Q: What does DFT-r2SCAN give for WZnSi2 in I-4m2?
A: The V/N is 13.8 Å3/atom.

Task: estimate the r2SCAN with HSE06's shift result for a-GeO2-TiO2-SiO2 (40 mol% TiO2 and 15 mol% SiO2, balance GeO2) (remark: a learned potential made the glass).
Answer: computed optical band gap (Tauc) 4.541 eV and refractive index (633 nm) 1.854

Q: What does DFT-r2SCAN give for trigonal Y2Zn6In in P-3m1?
A: The Im ε_inter at ħω = 0.5 eV is 92, the Im ε_inter at ħω = 0.75 eV is 59, the Im ε_inter at ħω = 1 eV is 44, the Im ε_inter at ħω = 1.25 eV is 31, the Im ε_inter at ħω = 1.5 eV is 23 and the Im ε_inter at ħω = 2 eV is 16.

Task: estimate the DFT-r2SCAN result for trigonal Pt2Ag in P-3m1 (remark: metallic, and in good metals electrons carry most of the heat).
Answer: κe (Wiedemann–Franz, 300 K) 83 W m⁻¹ K⁻¹, B/G 3.46, P-wave velocity VP 4.05 km s⁻¹, speed of sound (transverse waves) 1.85 km s⁻¹, average sound velocity 2.09 km s⁻¹, ΘD 248 K and κph,min 0.69 W m⁻¹ K⁻¹

Task: estimate the LDA (VWN) result for CuAl2-type NiZr2.
Answer: DOS within ~0.4 eV of EF 1.163 states/eV per atom

Q: What does DFT-HSE06 give for rhombohedral LaYSbTe in R3m?
A: The DOS within ~0.4 eV of EF is 0.369 states/eV per atom.

Q: What does MACE-MPA-0 (machine-learned potential) give for NbSe in P-6m2 (on the lattice of NbS)?
A: The softest optical mode frequency at q = 0 (negative if unstable) is 290.8 1/cm.

Q: What does r2SCAN+rVV10 give for BaSnOTe in Pnma?
A: The root-mean-square displacement of barium atoms along a at 298 K is 0.116 Å, the √⟨u_b²⟩ of Ba at 298 K is 0.097 Å, the rms vibrational amplitude of barium in the c direction at 298 K is 0.103 Å, the root-mean-square displacement of tin atoms along a at 298 K is 0.123 Å, the √⟨u_b²⟩ of Sn at 298 K is 0.114 Å and the rms vibrational amplitude of tin in the c direction at 298 K is 0.110 Å.

Q: What does r2SCAN+D3(BJ) give for monoclinic Hf2ZrSSe5 in Cm (biaxially strained by -1% in the (001) plane)?
A: The softest optical mode frequency at q = 0 (negative if unstable) is 58.20 1/cm.

Task: estimate the DFT-r2SCAN result for YRh3Si2 in Imma.
Answer: mean vibrational wavenumber of the Y sublattice 123 1/cm, mean vibrational wavenumber of the Rh sublattice 170 1/cm and mean vibrational wavenumber of the Si sublattice 336 1/cm

Q: What does WC give for monoclinic Cs2NiRhS4 in P2/m (superlattice with 1/1 periodicity)?
A: The DOS within ~0.4 eV of EF is 0.361 states/eV per atom, the spin polarization near the Fermi level is 38.77 % and the highest spin magnetic moment among all atomic sites is 0.615 μ_B.

Q: What does DFT-PBEsol give for TaAu4 in I4/mmm?
A: The DOS within ~0.4 eV of EF is 0.459 states/eV per atom.

Q: What does DFT-PBEsol give for hexagonal SrAuAs in P6_3/mmc?
A: The softest optical mode frequency at q = 0 (negative if unstable) is 53.07 1/cm.

Task: estimate the r2SCAN with HSE06 band edges result for an Y-on-La antisite defect in monoclinic LaY3O6 in C2 (2a site (0, 0, 0), most favorable growth conditions for the defect) (remark: further charges may be stable; Its formation energy is below zero at every Fermi level, so either the crystal takes up this defect in bulk, or a competing phase that would limit it isn't listed).
Answer: midgap formation energy -0.14 eV

Q: What does r2SCAN+rVV10 give for Ba3Te2Se in P-3m1?
A: The phonon free energy Fph(50 K) is 15 meV per atom, the phonon free energy Fph(100 K) is 6 meV per atom, the phonon free energy Fph(200 K) is -26 meV per atom, the phonon free energy Fph(298 K) is -70 meV per atom, the phonon free energy Fph(600 K) is -251 meV per atom and the phonon free energy Fph(1000 K) is -551 meV per atom.

Q: What does DFT-r2SCAN give for rhombohedral Sc4Rh2AuIn in R-3m?
A: The In 5s electron count per atom (filled states) is 1.2, the indium 5s band centre (filled states only, Fermi level at zero) is -6.30 eV, the In 5p electron count per atom (filled states) is 2.7 and the indium 5p band centre (filled states only, Fermi level at zero) is -2.50 eV.

Task: estimate the HSE06+D3 result for a sheet of Hf4ZrSe10 in C2/m (2 layers).
Answer: computed electronic band gap 1.19 eV

Q: What does DFT-r2SCAN give for Zr5Al2Sn in I4/mcm?
A: The magnetic moment per atom is 0.13 Bohr magnetons per atom.

Q: What does DFT-r2SCAN give for Rh in P63/mmc (-2% biaxial strain in the (0001) plane)?
A: The phonon-limited in-plane resistivity ρab at 300 K is 7.018 μΩ cm, the phonon contribution to the c-axis resistivity at 300 K is 6.330 μΩ cm, the electron-phonon coupling parameter is 0.422 and the electronic mean free path ℓ at 300 K is 6.490 nm.
Measurements on unstrained Rh (Fm-3m) find a resistivity of 4.55 μΩ cm (273 K, electrical conductivity) and an electron–phonon coupling constant of 0.27 (empirical, from tunnelling, Tc and specific heat). Measurements on unstrained Rh (fcc, Fm-3m) find a resistivity of 4.33 μΩ cm (273.15 K, ideal resistivity, impurity part subtracted).

Task: estimate the r2SCAN and r2SCAN+rVV10 result for rhombohedral Ba3LaYS6 in R-3c.
Answer: static relative permittivity 14.5

Task: estimate the HSE06 + spin-orbit coupling result for conduction-band electrons in orthorhombic RbNbB2O6 in Pmn2_1.
Answer: thermopower S with 1e+18 carriers/cm³ at 600 K -645 μV K⁻¹, thermopower S with 1e+19 carriers/cm³ at 600 K -448 μV K⁻¹, thermopower S with 1e+20 carriers/cm³ at 600 K -259 μV K⁻¹ and thermopower S with 1e+21 carriers/cm³ at 600 K -102 μV K⁻¹

Task: estimate the r2SCAN+rVV10 shifted to the HSE06 gap result for Ho3NTe3 in P21/c (remark: 4f levels left out).
Answer: computed energy difference ΔE (absorption onset minus band gap) 0.39 eV, direct optical absorption onset E_onset at 10 μm⁻¹ 2.46 eV, direct absorption coefficient at 589 nm 0.57 per μm and ideal solar cell efficiency for a 0.5 μm thick absorber with direct absorption only 17.1 %

Task: estimate the PET-OMAD-S (machine-learned potential) result for triclinic BaSrZnCd3Al2Si2 in P1.
Answer: V/N 22.3 Å3/atom

Task: estimate the r2SCAN with HSE06 band edges result for As vacancy in RuAsTe in P21/c (remark: further charges may be stable).
Answer: N_unpaired (q = +1) 0.00, N_unpaired (q = 0) 1 and N_unpaired (q = -1) 0.00